Simulation summary

At the GGA-PBEsol level, Ba2 Pd8 S2 Sb9 Sc8 Zr1 (I4̄m2, tetragonal) shows a formation energy per atom of -1.15 eV/atom. At the r2SCAN+rVV10 with HSE06 band edges level, substitutional F on the Se site in cadmium zinc selenide CdZnSe₂ (R3m, rhombohedral) (3a site (0, 0, 0.62), most favorable growth conditions for the defect) shows a formation energy E_f of the defect with charge +1 for a Fermi level at the top of the valence band of -0.39 eV, a formation energy E_f of the defect with charge 0 for a Fermi level at the top of the valence band of 1.25 eV and a formation energy E_f of the defect with charge -1 for a Fermi level at the top of the valence band of 2.39 eV. At the r2SCAN with HSE06 band edges level, substitutional Pm on the Ga site in gallium aluminum oxide GaAlO₃ (R32, rhombohedral) (remark: further charges may be stable) shows a number of unpaired spins in the +1 charge state (4f electrons not counted) of 1 and a number of unpaired spins in the 0 charge state (4f electrons not counted) of 0.00. At the HSE06 hybrid DFT level, defect chalcopyrite ZnAl₂Te₄ shows a volume per atom of 31.1 Å³ per atom. According to GGA-PBEsol, the calcium tin phosphide Ca₂SnP₂ (Cmc2₁, orthorhombic) (remark: doubtful) has an ε(0) of 26.4. According to r2SCAN meta-GGA, SrLaMgZn (F-43m) has a Fermi-level density of states of 0.72 per eV per atom. At the r2SCAN+rVV10 level, the cesium potassium bismuth bromide Cs₂KBi₂Br₉ (P3̄m1, trigonal) shows an average QTAIM charge of Cs of 0.87 e, an average QTAIM charge of K of 0.91 e, an average QTAIM charge of Bi of 1.48 e and an average QTAIM charge of Br of -0.62 e. According to r2SCAN meta-GGA, the (001) surface of Sr2Ni4InSb3 (P-4m2) (ending in half a plane of Sr over Ni) has a vacuum work function of 2.33 eV. According to HSE06 hybrid DFT, the (10-10) surface of MnNi5 (P-62m) (3.7 Å film) has a calculated E_gap of 0.00 eV. At the r2SCAN meta-GGA level, NiRh4Zn (C2/m) shows an average QTAIM charge of Ni of 0.15 e, an average QTAIM charge of Rh of -0.16 e and an average QTAIM charge of Zn of 0.47 e. At the r2SCAN meta-GGA level, the La-Ag-Al compound LaAg₅Al₇ (Imm2, orthorhombic) shows a stiffness coefficient c11 of 164 GPa, a stiffness coefficient c12 of 67.4 GPa, a stiffness coefficient c13 of 57.0 GPa, a stiffness coefficient c22 of 174 GPa, a stiffness coefficient c23 of 54.6 GPa and a stiffness coefficient c33 of 185 GPa. According to r2SCAN meta-GGA, Pd3Pt7 (C2/m) (remark: metallic, and in good metals electrons carry most of the heat) has a B/G of 3.99, a longitudinal sound velocity of 4.16 km/s, a vt of 1.80 km/s, a Debye sound velocity vD of 2.04 km/s, a Debye temperature TD of 245 K and a glass limit of κ_lat of 0.71 W m-1 K-1. In experiments on In on SiC (6H), the Schottky barrier for electrons is 0.84 eV (300 K, n-type, I-V). At the r2SCAN+rVV10 with HSE06 band edges level, the interface between In(101) and SiC(112̄0) (4H type) shows an electron Schottky barrier of 1.56 eV. According to GGA-PBEsol, the scandium magnesium nitride Sc₆Mg₂N (Fm3̄m, cubic) has a formation energy per atom of -0.47 eV/atom. At the r2SCAN meta-GGA level, the lithium calcium rhenium nitride Li₃CaReN₃ (R3̄, rhombohedral) shows a calculated smallest direct gap including spin–orbit coupling (SOC) of 1.34 eV. According to GGA-PBEsol, GaAlNSb (P3m1) has a formation energy per atom of 0.03 eV/atom. At the r2SCAN+rVV10 level, hole self-trapping in B1 RbH shows a self-trapping energy of 0.61 eV, a level position above the VBM of 3.41 eV and a lattice distortion energy of 2.80 eV. According to r2SCAN meta-GGA, the Pd-Ga compound Pd₂Ga (Pnma, orthorhombic) has a volume-normalised absorption cross-section of a small spherical particle in water over 400–700 nm of 20 μm²/μm³ and a volume-normalised absorption cross-section of a small spherical particle in water over 700–1350 nm of 4.7 μm²/μm³. At the r2SCAN meta-GGA level, the Y-Mg-In compound YMg₅In₆ (Immm, orthorhombic) shows a calculated E_gap of 0.00 eV. According to a dielectric-dependent hybrid with spin–orbit coupling, LaScO3/PbHf0.75Ti0.25O3 on KNbO3(001) has a VBO (first layer − the second layer) of -0.788 eV, a calculated band gap Eg of the first layer of 6.197 eV and a calculated band gap Eg of the second layer of 3.006 eV. At the r2SCAN meta-GGA level, the yttrium tungsten nitride YWN₃ (Ama2, orthorhombic) shows a calculated direct band gap deformation potential ∂Eg,dir/∂ln V of -0.54 eV and a bulk modulus of 127 GPa. According to BEEF-vdW, Co1 Ir1 Si4 Ta2 Zr2 (C222, orthorhombic) has a volume per atom of 16.4 Å³ per atom. At the r2SCAN meta-GGA level, Nb3Mo9Mn8C4 (R32) shows a crystallographic density Dx of 8.22 g/cm^3, an E_compound − E_competing phases of 112 meV/atom, a cohesive energy per atom of 5.33 eV/atom and a DOS(EF) of 0.68 per eV per atom. At the r2SCAN with HSE06 band edges level, substitutional As on the P site in lithium phosphide Li₃P₇ (P2₁2₁2₁, orthorhombic) (4a site (0.03, 0.93, 0.23), most favorable growth conditions for the defect) (remark: further charges may be stable) shows a defect formation energy E^f for a mid-gap Fermi level of 0.08 eV. According to r2SCAN+rVV10, a film of hexagonal NbN(101̄0) on BaZnF₄(010) (remark: this method failed a lab check: work of separation) has an ideal work of separation (W_sep) of 0.58 J/m². According to r2SCAN+U shifted to the HSE06 gap, the calcium vanadium oxide Ca₂VO₃ (P3̄m1, trigonal) has a direct absorption onset at α = 1 μm⁻¹ of 3.43 eV, a calculated onset–gap separation (E_onset − E_gap) of 0.30 eV, a direct absorption onset at α = 10 μm⁻¹ of 3.85 eV, a direct contribution to the absorption coefficient at 589 nm of 0.00 per μm and a photovoltaic efficiency limit of a 0.5 μm film from direct optical transitions of 1.8 %. At the r2SCAN meta-GGA level, the Rh-Ag-Zn compound Rh₃AgZn₄ (P4/mmm, tetragonal) shows a Rh 4d projected DOS at the Fermi level (states/eV per Rh atom) of 0.33, an Ag 4d projected DOS at the Fermi level (states/eV per Ag atom) of 0.019 and a Zn 3d projected DOS at the Fermi level (states/eV per Zn atom) of 0.011. According to r2SCAN with spin–orbit coupling, 57R-SiC has a spin splitting ΔEVB of 0.00 meV and a spin-splitting energy ΔE (CB) of 0.00 meV. According to r2SCAN+rVV10, the interface between Au(111) and orthorhombic perovskite-structured LaScO₃(100) (remark: this method failed a lab check: a work of adhesion's change between two substrates) has a separation work of 0.93 J/m², a work of adhesion (capped at twice the metal surface energy) of 0.93 J/m² and a Young contact angle θY of 104 degrees. At the MVS level, the (110) surface plane of Ru-Rh-Al compound RuRhAl₂ (Fm3̄m, cubic) (film 6.3 angstroms in thickness) shows a vacuum work function of 4.71 eV. According to r2SCAN meta-GGA, the magnesium sulfide MgS (P6₃mc, hexagonal) has an ab-plane hole mass of 3.3 m0 and a mh* (∥ c) of 1.5 m0. According to HISS, ZrRu2Sn (Fm-3m) (-0.5% biaxial strain in the (001) plane) has a softest optical mode frequency at q = 0 (negative if unstable) of 195.6 cm^-1.